monoclinic Ga2Ge2O7 (P21/c) / r2SCANh / conventional cell volume 260.7 Å³ / number of atoms in the cell 22 / volume per atom 11.85 Å³
monoclinic Ni7In3 (C2/m) / SevenNet-0 (machine-learned potential) / unit-cell volume (20 atoms) 272.0 Å³
monoclinic Zn4TiW3O12 (Cm) / DFT (r2SCAN) / volume of the unit cell (Z = 4) 882.4 Å³
Ti3Zn2Ga (P4/mmm) / optB88-vdW / cell volume 92.47 Å³ / number of atoms in the cell 6
monoclinic NiPd3Ge3As (Pm) / DFT (r2SCAN) / unit cell volume 125.4 Å³ / number of atoms in the cell 8 / volume per atom 15.68 Å³
hexagonal YAgSi (P-62m) / DFT (PBEsol) / volume of the conventional unit cell 173.6 Å³ / number of atoms in the cell 9
orthorhombic WPdSi (Pnma) / PET-MAD-S 1.6 (machine-learned potential) (remark: doubtful: it relaxed to a cell whose proportions differ from the given one's by over 8%) / unit-cell volume 175.2 Å³ / number of atoms in the cell 12
tetragonal BaEuNb2O6 (P4/mmm) / DFT (r2SCAN) / cell volume 134.3 Å³ / number of atoms in the cell 10 / volume per atom 13.43 Å³
cubic LiAg2Sb (Fm-3m) / r2SCAN+D3(BJ) / cell volume (16 atoms) 294.9 Å³
Zr6Mo12O47Se (Cm) / r2SCAN+rVV10 / unit cell volume 2067 Å³ / number of formula units Z 2
Pt5InAl (P4/mmm) / DFT (r2SCAN) / cell volume V (7 atoms) 113.8 Å³
orthorhombic Ru3Ga2B2 (Cmmm) / DFT (r2SCAN) / unit-cell volume 158.2 Å³ / number of atoms in the cell 14 / volume per atom 11.30 Å³